Simulation summary

| Compound | Symmetry | System | Theory | Remark | Result |
|---|---|---|---|---|---|
| TbH₃ (terbium hydride) | P3̄c1 | mobile electrons | r2SCAN+SOC | The undoped crystal's own electrons and holes change the coefficient by 10 μV/K or more up to 10¹⁹ per cm³ at 300 K, up to 10¹⁹ at 600 K and up to 10²⁰ at 900 K, and the second set's often at heavier doping and lower temperature too. Those values, of which some even have their sign reversed, hang on the gap, and on giving electrons and holes the same relaxation time. r2SCAN can close a real gap. In the DFT code and without spin-orbit coupling, HSE06 gives these bands a gap of 0.27 eV | Seebeck coefficient at 300 K (doping 1e+18 per cm³) -2 μV/K; Seebeck coefficient at 300 K (doping 1e+19 per cm³) -111 μV/K; Seebeck coefficient at 300 K (doping 1e+20 per cm³) -61 μV/K |
| LaYCrN₄ (lanthanum yttrium chromium nitride) | P2₁/m | mobile electrons | HSE06+SOC | - | Seebeck coefficient at 300 K (doping 1e+18 per cm³) -616 μV/K; Seebeck coefficient at 300 K (doping 1e+19 per cm³) -418 μV/K; Seebeck coefficient at 300 K (doping 1e+20 per cm³) -222 μV/K; Seebeck coefficient at 300 K (doping 1e+21 per cm³) -51 μV/K |
| Ti₃SnO₈ (titanium tin oxide) | Immm | positive charge carriers (holes) | r2SCAN+SOC | - | Seebeck coefficient at 300 K (doping 1e+18 per cm³) 581 μV/K; Seebeck coefficient at 300 K (doping 1e+19 per cm³) 383 μV/K; Seebeck coefficient at 300 K (doping 1e+20 per cm³) 194 μV/K; Seebeck coefficient at 300 K (doping 1e+21 per cm³) 56 μV/K |
| Cd₂Zn₂Te₃Se | C2 | mobile electrons | r2SCAN+SOC | - | Seebeck coefficient at 300 K (doping 1e+18 per cm³) -209 μV/K; Seebeck coefficient at 300 K (doping 1e+19 per cm³) -70 μV/K |
| RbMnO4 | Pnma | electrons | r2SCAN+SOC | The electrons are so heavy that they may hop rather than move in bands, which the calculation assumes | Seebeck coefficient at 300 K (doping 1e+18 per cm³) -726 μV/K; Seebeck coefficient at 300 K (doping 1e+19 per cm³) -528 μV/K; Seebeck coefficient at 300 K (doping 1e+20 per cm³) -335 μV/K; Seebeck coefficient at 300 K (doping 1e+21 per cm³) -166 μV/K |
| wurtzite InP | P6₃mc | mobile electrons | HSE06+SOC | - | Seebeck coefficient at 300 K (doping 1e+18 per cm³) -198 μV/K; Seebeck coefficient at 300 K (doping 1e+19 per cm³) -66 μV/K |
| CaInNbO5 | C2/c | electrons | r2SCAN+SOC | - | Seebeck coefficient at 300 K (doping 1e+18 per cm³) -432 μV/K; Seebeck coefficient at 300 K (doping 1e+19 per cm³) -239 μV/K; Seebeck coefficient at 300 K (doping 1e+20 per cm³) -83 μV/K; Seebeck coefficient at 300 K (doping 1e+21 per cm³) -47 μV/K |
| Hf₇ZrO₁₆ (hafnium zirconium oxide) | P1 | positive charge carriers (holes) | HSE06+SOC | - | Seebeck coefficient at 300 K (doping 1e+18 per cm³) 630 μV/K; Seebeck coefficient at 300 K (doping 1e+19 per cm³) 433 μV/K; Seebeck coefficient at 300 K (doping 1e+20 per cm³) 247 μV/K; Seebeck coefficient at 300 K (doping 1e+21 per cm³) 112 μV/K |
| Al₂GeO₅ | Cmcm | mobile electrons | r2SCAN+SOC | - | Seebeck coefficient at 300 K (doping 1e+18 per cm³) -394 μV/K; Seebeck coefficient at 300 K (doping 1e+19 per cm³) -204 μV/K; Seebeck coefficient at 300 K (doping 1e+20 per cm³) -64 μV/K |
| KLiPO₃F·H₂O | P2₁/c | mobile electrons | HSE06+SOC | - | Seebeck coefficient at 300 K (doping 1e+18 per cm³) -414 μV/K; Seebeck coefficient at 300 K (doping 1e+19 per cm³) -222 μV/K; Seebeck coefficient at 300 K (doping 1e+20 per cm³) -74 μV/K |
| Sr₂CeO₄ (strontium cerium oxide) | Pbam | mobile electrons | HSE06+SOC | The electrons are so heavy that they may hop rather than move in bands, which the calculation assumes | Seebeck coefficient at 300 K (doping 1e+18 per cm³) -760 μV/K; Seebeck coefficient at 300 K (doping 1e+19 per cm³) -562 μV/K; Seebeck coefficient at 300 K (doping 1e+20 per cm³) -364 μV/K; Seebeck coefficient at 300 K (doping 1e+21 per cm³) -170 μV/K |
| ZnBeS₂ (zinc beryllium sulfide) | Pmn2₁ | mobile electrons | HSE06+SOC | - | Seebeck coefficient at 300 K (doping 1e+18 per cm³) -390 μV/K; Seebeck coefficient at 300 K (doping 1e+19 per cm³) -203 μV/K; Seebeck coefficient at 300 K (doping 1e+20 per cm³) -90 μV/K; Seebeck coefficient at 300 K (doping 1e+21 per cm³) -27 μV/K |
| TiNbSbO₆ | P1̄ | mobile electrons | r2SCAN+SOC | - | Seebeck coefficient at 300 K (doping 1e+18 per cm³) -750 μV/K; Seebeck coefficient at 300 K (doping 1e+19 per cm³) -552 μV/K; Seebeck coefficient at 300 K (doping 1e+20 per cm³) -357 μV/K; Seebeck coefficient at 300 K (doping 1e+21 per cm³) -174 μV/K |
| Cs₂SrV₄O₁₂ (cesium strontium vanadium oxide) | P4/mmm | mobile electrons | r2SCAN+SOC | - | Seebeck coefficient at 300 K (doping 1e+18 per cm³) -608 μV/K; Seebeck coefficient at 300 K (doping 1e+19 per cm³) -411 μV/K; Seebeck coefficient at 300 K (doping 1e+20 per cm³) -225 μV/K; Seebeck coefficient at 300 K (doping 1e+21 per cm³) -91 μV/K |
| Y₂MgZrO₆ (yttrium magnesium zirconium oxide) | P2₁/c | positive charge carriers (holes) | r2SCAN+SOC | - | Seebeck coefficient at 300 K (doping 1e+18 per cm³) 662 μV/K; Seebeck coefficient at 300 K (doping 1e+19 per cm³) 465 μV/K; Seebeck coefficient at 300 K (doping 1e+20 per cm³) 274 μV/K; Seebeck coefficient at 300 K (doping 1e+21 per cm³) 120 μV/K |
| IOF₃ | P2₁2₁2₁ | mobile electrons | r2SCAN+SOC | - | Seebeck coefficient at 300 K (doping 1e+18 per cm³) -476 μV/K; Seebeck coefficient at 300 K (doping 1e+19 per cm³) -281 μV/K; Seebeck coefficient at 300 K (doping 1e+20 per cm³) -113 μV/K |